tantalum tungsten oxide Ta2W2O11 (space group R-3m, rhombohedral), holes in the valence band | HSE06 + spin-orbit coupling | Seebeck coefficient at 600 K (doping 1e+18 per cm³): 835 μV/K | Seebeck coefficient at 600 K (doping 1e+19 per cm³): 636 μV/K | Seebeck coefficient at 600 K (doping 1e+20 per cm³): 438 μV/K | Seebeck coefficient at 600 K (doping 1e+21 per cm³): 238 μV/K
Sr4Sn4O11 (space group Pm), electrons | HSE06 + spin-orbit coupling | Seebeck coefficient at 600 K (doping 1e+18 per cm³): -449 μV/K | Seebeck coefficient at 600 K (doping 1e+19 per cm³): -260 μV/K | Seebeck coefficient at 600 K (doping 1e+20 per cm³): -98 μV/K